DFT results

At the r2SCAN meta-GGA level, iron(III) sulfide [C2/m] shows a cell volume V (20 atoms) of 368.4 Å³.
At the PET-MAD-S 1.6 (machine-learned potential) level, AlMo4 [I4/m] shows a unit cell volume of 154.9 Å³, a number of formula units Z of 2 and a volume per atom of 15.49 Å³.
According to PET-OMat-S+D3(BJ) (machine-learned potential), MgHg2SSe2 [P1] has a volume of the conventional unit cell of 161.8 Å³, a number of atoms in the cell of 6 and a volume per atom of 26.96 Å³.
According to r2SCAN meta-GGA, OsGe2 [C2/m] has a unit cell volume of 188.4 Å³ and a number of atoms in the cell of 12.